Simulation summary

formula & symmetry & case & functional & remark & result \\
\hline
tetragonal Au2CuMg & #123 & - & r²SCAN & - & density of states at the Fermi energy including spin-orbit interaction 0.28 per eV per atom \\
Sr2GaMoO6 & P21/c & - & r²SCAN+U & - & effective mass of electrons 1.70 m0 \\
triclinic C14H13IN2PdS & #2 & - & r²SCAN+rVV10 & - & principal EFG component Vzz at the S site -21.0 ×10²¹ V/m²; η of the EFG at S 0.69; magnitude of the S quadrupole coupling constant 35.3 MHz; maximum sulfur nuclear quadrupole resonance (NQR) frequency 19.0 MHz; principal EFG component Vzz at the I site 45.0 ×10²¹ V/m²; η of the EFG at I 0.33 \\
johachidolite (AlCaB3O7) & - & (201) facet, terminated by O over 2 B, a half layer of Ca, 2 O and 2 O & r²SCAN & - & mean surface excess energy per unit area 1.04 J/m2; position of filled surface states above the valence band edge 0.29 eV; E_CBM − ESS (lowest unoccupied surface state) 0.80 eV; azimuthally averaged mean surface stress (tensile > 0) 1.3 N/m \\
rhombohedral CdMg3TeS3 & #160 & -1% [11-20] uniaxial strain & HSE & - & calculated bandgap energy 2.5 eV \\
a-SiO2 with a Pd3Ca metal gate & - & - & r²SCAN with HSE06 band edges & a learned potential made the glass; doubtful & barrier height ΦBp 5.748 eV \\
Sc3Hf2Cu3 & Immm & - & r²SCAN & - & principal EFG component Vzz at the Hf site 19.5 ×10²¹ V/m²; η of the EFG at Hf 0.42; magnitude of the Hf quadrupole coupling constant 1592 MHz; maximum hafnium nuclear quadrupole resonance (NQR) frequency 335 MHz \\
CeSe4Br6 & P-1 & - & r²SCAN+rVV10 shifted to the HSE06 gap & - & calculated absorption edge offset above Eg 0.09 eV; lowest photon energy with direct absorption coefficient α_dir ≥ 10 μm⁻¹ 1.67 eV; coefficient of direct absorption for 589 nm light 29 per μm; photovoltaic efficiency limit of a 0.5 μm film from direct optical transitions 29.1 % \\